Calculated properties

Within r²SCAN, La4Ir (I41/amd) is found to have a net spin magnetic moment including spin–orbit interaction of 0.78 μB per formula unit. LaMgCuP2 (P3m1) was studied in r²SCAN shifted to the HSE06 gap, where its n_o(589 nm) equals 4.51 and its refractive index at 589 nm for light polarized along c equals 5.18. KLiMoCl6 (Cc) was studied in r²SCAN+U+rVV10 shifted to the HSE06 gap, where its long-wavelength limit of the optical refractive index n_∞ equals 1.87, its high-frequency relative permittivity equals 3.51, its refractive index at 589 nm equals 1.92, its optical birefringence (λ → ∞) equals 0.057, its birefringence (λ = 589 nm) equals 0.083 and its lowest photon energy with direct absorption coefficient α_dir ≥ 1 μm⁻¹ equals 1.65 eV. Within r²SCAN+U, K3Ca2MoO6 (C2/m) is found to have a minimum Mo–O interatomic distance of 1.94 Å, a minimum Ca–O interatomic distance of 2.33 Å and a minimum K–O interatomic distance of 2.64 Å.